{"compound": "OsPt5", "space_group": "No. 65", "method": "r2SCAN", "lowest optical phonon at the zone centre (negative if imaginary) [cm⁻¹]": 93.33}
{"compound": "NaCa2YBr8", "space_group": "No. 10", "method": "r2SCAN+rVV10 shifted to the HSE06 gap", "refractive index at 589 nm (at 35° from c)": 1.82, "refractive index at 589 nm (at 35° from a)": 1.83, "refractive index at 589 nm (along b)": 1.84}
{"compound": "Sr3Pt7Si2", "space_group": "R-3m", "method": "r2SCAN", "interband ε2 (3 eV)": 8.9, "interband ε2 (5 eV)": 5.1}
{"compound": "Y2TeSe2", "space_group": "No. 71", "method": "Boltzmann equation in r2SCAN+rVV10", "share of the lattice thermal conductivity that is tunnelling between modes at 300 K by the Boltzmann equation in r2SCAN [%]": 2.17, "ratio of the best direction's lattice thermal conductivity to the worst's at 300 K by the Boltzmann equation in r2SCAN": 2.01, "lattice thermal conductivity in its worst direction at 300 K by the Boltzmann equation in r2SCAN [W/(m K)]": 2.94, "mean width of the phonons, as a share of their frequency, at 300 K by the Boltzmann equation in r2SCAN [%]": 2.95, "mean lattice thermal conductivity at 300 K by the Boltzmann equation in r2SCAN [W/(m K)]": 4.78}
{"compound": "Ti3SnO8", "space_group": "No. 3", "system": "(100) surface plane, top layer 2 O, then 2 Ti, from the bulk band edges", "method": "r2SCAN", "surface electron affinity [eV]": 5.33}
{"compound": "a-In16Ge19As5Se60", "method": "r2SCAN+rVV10", "remark": "a learned potential made the glass", "harmonic heat capacity (500 K) [J/(g K)]": 0.294, "harmonic heat capacity (600 K) [J/(g K)]": 0.296}
{"compound": "MnFeTi(PO4)3", "space_group": "R3c", "method": "r2SCAN+U", "rms displacement at 298 K (Mn, c) [Å]": 0.069, "rms displacement at 298 K (Mn, perpendicular to c) [Å]": 0.109, "rms displacement at 298 K (Fe, c) [Å]": 0.065, "rms displacement at 298 K (Fe, perpendicular to c) [Å]": 0.073, "rms displacement at 298 K (Ti, c) [Å]": 0.061, "rms displacement at 298 K (Ti, perpendicular to c) [Å]": 0.068}
{"compound": "K2PaMoO6", "space_group": "No. 139", "method": "r2SCAN", "hole mass (in the ab plane) [m_e]": 2.8}
{"compound": "PbZn4Te3Se2", "space_group": "No. 12", "method": "HSE06", "energy of formation [eV/atom]": -0.37}
{"compound": "LiN", "space_group": "No. 62", "method": "a learned potential, on a structure that the potential relaxed and DFT didn't", "volume by a learned potential, on a structure that it relaxed and DFT didn't [Å³ per atom]": 8.42, "formation energy by a learned potential, on a structure that it relaxed and DFT didn't [eV per atom]": -0.252, "energy above rivals by a learned potential, on a structure that it relaxed and DFT didn't [meV per atom]": 61}
{"compound": "LaInTeO6", "space_group": "No. 163", "system": "temp. 600 K", "method": "r2SCAN", "frequency below which heat is carried (50%) [cm-1]": 57, "frequency below which heat is carried (90%) [cm-1]": 183}
{"compound": "Co2Pd", "space_group": "No. 164", "method": "r2SCAN", "colour CIELAB (L*)": 87, "colour CIELAB (a*)": 2, "colour CIELAB (b*)": 3, "colour CIELAB (C*)": 3}
{"compound": "Pd5Pt4In4", "space_group": "No. 87", "method": "r2SCAN", "nearest neighbours (Pd–In) [Å]": 2.71, "nearest neighbours (Pt–In) [Å]": 2.77}
{"compound": "AuGe(PO4)2", "space_group": "No. 12", "method": "r2SCAN", "electrons per atom (filled shells, P 3p)": 1.1, "band centre from the valence band top (filled shells, P 3p) [eV]": -6.07, "electrons per atom (filled shells, O 2p)": 5.0, "band centre from the valence band top (filled shells, O 2p) [eV]": -3.77}
{"compound": "tetrabromogermane", "space_group": "No. 121", "system": "at p = 4.5 GPa", "method": "HSE06+BSE", "binding energy of the lowest direct exciton [eV]": 0.941, "energy of the lowest bright exciton [eV]": 3.253, "refractive index at 589 nm with excitons": 2.219}
{"compound": "dimolybdenum trioxide", "space_group": "No. 167", "system": "+0.5% strain applied along the [11-20] axis", "method": "PBEsol", "lowest optical phonon at the zone centre (negative if imaginary) [cm⁻¹]": 242.4}
{"compound": "RbKBr2F2", "space_group": "No. 63", "method": "AM05", "hole mass (harmonic mean over directions) [m_e]": 2.154}
{"compound": "La4NiO8", "space_group": "No. 65", "system": "CB electrons", "method": "HSE06 + SOC", "Seebeck coefficient at 900 K (doping 1e+18 per cm³) [μV/K]": -766, "Seebeck coefficient at 900 K (doping 1e+19 per cm³) [μV/K]": -568, "Seebeck coefficient at 900 K (doping 1e+20 per cm³) [μV/K]": -369, "Seebeck coefficient at 900 K (doping 1e+21 per cm³) [μV/K]": -169}
{"compound": "BaLaCu2Ge2", "space_group": "No. 164", "method": "r2SCAN", "unscreened plasma energy of free electrons [eV]": 3.23, "least unscreened plasma energy over polarisations [eV]": 1.04, "lowest plasmon [eV]": 11.79, "plasmonic quality −ε1/ε2 at 633 nm": 0.33, "sunlight absorbed by an opaque piece [%]": 49, "daylight through a 10 nm film [%]": 53}
{"compound": "HfSnPtSe6", "space_group": "No. 146", "system": "two-dimensional structure, 1-layer-thick film", "method": "HSE06+BSE", "binding energy of the lowest direct exciton [eV]": 0.624, "energy of the lowest bright exciton [eV]": 1.322}
{"compound": "Ag7Au2Al2", "space_group": "C2/m", "method": "r2SCAN", "mean Bader charge (Ag) [e]": -0.13, "mean Bader charge (Au) [e]": -1.17, "mean Bader charge (Al) [e]": 1.62}
{"compound": "Sr3Rh3Ga8", "space_group": "No. 71", "method": "r2SCAN", "states at the Fermi level per eV per atom of its element (Sr 4d)": 0.33, "states at the Fermi level per eV per atom of its element (Rh 4d)": 0.84, "states at the Fermi level per eV per atom of its element (Ga 4s)": 0.038, "states at the Fermi level per eV per atom of its element (Ga 4p)": 0.40}
{"compound": "Ag3Sn", "space_group": "No. 221", "method": "r2SCAN", "unscreened plasma energy of free electrons [eV]": 8.09, "plasmonic quality −ε1/ε2 at 633 nm": 1.9, "sunlight absorbed by an opaque piece [%]": 21, "daylight through a 10 nm film [%]": 39, "mean interband ε2 from 800 to 2500 nm": 24}
{"compound": "Sc2O2Te", "space_group": "No. 194", "method": "r2SCAN", "interband onset [eV]": 1.24, "sunlight absorbed by an opaque piece [%]": 72, "daylight through a 10 nm film [%]": 57, "width of hyperbolic range [eV]": 0.00, "mean interband ε2 from 800 to 2500 nm": 0.77}